Q: What does HSE give for tetragonal VIr2Zn intermetallic [P4/mmm, tetragonal] ((001) biaxial strain, ε = +2%)?
A: The lowest optical phonon at the zone centre (negative if imaginary) is 69.98 cm⁻¹.

Task: estimate the r²SCAN result for TiPd6Te [P4/mmm].
Answer: energy of formation -0.4 eV per atom

Task: estimate the r²SCAN+rVV10 result for orthorhombic NiPS [Pbcn, orthorhombic].
Answer: elastic constant (C11) 56.1 GPa, elastic constant (C12) 32.9 GPa, elastic constant (C13) 21.0 GPa, elastic constant (C22) 295 GPa, elastic constant (C23) 44.8 GPa and elastic constant (C33) 344 GPa

Task: estimate the rVV10 result for TiHf2S2Se4 [C2].
Answer: lowest optical phonon at the zone centre (negative if imaginary) 52.05 cm⁻¹

Q: What does LDA give for monoclinic C18H16O4S2 [P21/c, monoclinic] (P = 2 GPa)?
A: The mean electron mass is 6.48 electron masses.

Task: estimate the r²SCAN result for tetragonal NbPt12Sn3 intermetallic [P4/mmm, tetragonal].
Answer: colour CIELAB (L*) 82, colour CIELAB (a*) -1, colour CIELAB (b*) 1 and colour CIELAB (C*) 2

Q: What does r²SCAN+rVV10 give for a neutral O vacancy (site 2 of 3) in Rb4K2Fe2O5 [Cm] (26-atom cell, from the pure elements) (remark: doubtful)?
A: The defect formation energy is 5.3 eV.

Q: What does r²SCAN give for tetragonal calcium ruthenium silicide (Ca4RuSi) [P4/nmm, tetragonal]?
A: The volume is 32 Å³ per atom.